Simulation summary

compound, space group, theory, site moments (Sc) [μB]
intermetallic ScCu2Zn9, P6/mmm, DFT (r2SCAN), 0.15